| Compound | Space group | Case | Method | Result |
|---|---|---|---|---|
| Cu₃TaTe₄ (copper tantalum telluride) | No. 215 | - | r²SCAN+rVV10 and r²SCAN | max. longitudinal piezo coefficient e 0.11 C m⁻²; effective d_33 along the optimum direction 2.1 pC/N; largest shear piezoelectric modulus d 3.7 pC/N; absolute value of the hydrostatic piezoelectric charge coefficient 0.0 pC/N; longitudinal g_max 26.0 mV m/N; maximum thickness-mode electromechanical coupling coefficient k_t² 0.2 % |
| ScAuSnS₂Se | No. 63 | Pb-for-Au substitution (PbAu), 1 of 6 replaced | r²SCAN | a-axis length 3.859 Å; b-axis lattice constant 14.21 Å; unit-cell edge length c 10.39 Å; mean distance between the dopant and its 2 nearest neighbours 2.692 Å; ΔV/V (per-atom volumes) 0.919 % |
| LaZn₃As₃ | No. 62 | - | r²SCAN | α_e 0.502; electron polaron binding energy E_p 11 meV; electron-polaron mass m_pol 0.37 m₀; hole Fröhlich coupling constant 0.569; polaronic binding energy of a hole 12 meV; polaron mass for holes 0.44 m₀ |
| C₃₀H₂₂Fe₂N₄O₄ | No. 2 | - | r²SCAN+rVV10 | m_e* (DOS) 15 m₀; effective density of states in the conduction band at 300 K 1.4e+21 cm^-3; gap to the next-higher conduction band 0.00 eV; hole DOS effective mass 28 m₀; effective density of states for holes at T = 300 K 3.7e+21 cm^-3; energy separation ΔE to the next valence band 0.01 eV |